CdZnTe₂(112) [zincblende (110)] covered by InGaSb₂(100) [zincblende (110)], coincidence cell 4 by r²SCAN+rVV10 with dielectric-dependent hybrid r²SCAN band edges (remark: not checked against measurements) => valence offset (film less substrate) 0.93 eV, conduction offset (film less substrate) -0.82 eV
cubic GeTe(100) covered by Cu₂CdSiTe₄(001) by r²SCAN+rVV10 with HSE06 band edges => valence offset (film less substrate) -0.44 eV, conduction offset (film less substrate) 0.42 eV
Bi₂O₂Te(112) covered by Al₄C₃(0001) by r²SCAN+rVV10 with HSE06 band edges => valence offset (film less substrate) -0.38 eV
Fm-3m PbS(100) on Pm-3m SrTiO3(100) by r²SCAN+rVV10 with HSE06 band edges => valence offset (film less substrate) 2.46 eV
F-43m SiC(110) on F-43m BP(110) by r²SCAN+rVV10 with dielectric-dependent hybrid r²SCAN band edges => valence offset (film less substrate) -1.79 eV
Bi₂O₂Se(103) covered by Ga₂AsP(100) [zincblende (110)] by r²SCAN+rVV10 with HSE06 band edges => valence offset (film less substrate) 0.85 eV
F-43m TiPtSn(100) on I-4m2 KGa3(112) by r²SCAN+rVV10 with HSE06 band edges => valence offset (film less substrate) -0.40 eV, conduction offset (film less substrate) 0.29 eV
CsAu(100) covered by InGaP₂(100) [zincblende (110)] by r²SCAN+rVV10 with HSE06 band edges => valence offset (film less substrate) 0.03 eV, conduction offset (film less substrate) 0.74 eV
P63/mmc BN(0001) on P21/m HfSe3(001) by r²SCAN+rVV10 with HSE06 band edges => valence offset (film less substrate) -1.02 eV, conduction offset (film less substrate) 3.68 eV
Cu₂CdGeS₄(010) covered by PtS(110), coincidence cell 2 by r²SCAN+rVV10 with HSE06 band edges => valence offset (film less substrate) 0.561 eV, conduction offset (film less substrate) 0.430 eV
ZnSnAs₂(100) covered by AlInAs₂(001) [zincblende (100)], coincidence cell 3 by HSE06 (remark: not checked against measurements) => valence offset (film less substrate) -0.35 eV, conduction offset (film less substrate) 0.40 eV
BaSrTi₂O₆(100) [perovskite (110)] covered by ZnSe(110) by r²SCAN+rVV10 with HSE06 band edges => valence offset (film less substrate) 2.72 eV, conduction offset (film less substrate) 1.76 eV
SrCaGe(001) covered by InP(111)B by r²SCAN+rVV10 with HSE06 band edges => valence offset (film less substrate) -1.09 eV, conduction offset (film less substrate) -0.56 eV
SnO₂(100) covered by LiC(101) by r²SCAN+rVV10 with HSE06 band edges => valence offset (film less substrate) 0.536 eV, conduction offset (film less substrate) 2.33 eV
Pnma Na2S5(110) on Fm-3m Na2O(110) by r²SCAN+rVV10 with HSE06 band edges => valence offset (film less substrate) 0.237 eV, conduction offset (film less substrate) -0.575 eV
Ga₂AsP(100) [zincblende (110)] covered by GaAs(110) by r²SCAN+rVV10 with HSE06 band edges => valence offset (film less substrate) 0.229 eV, conduction offset (film less substrate) -0.225 eV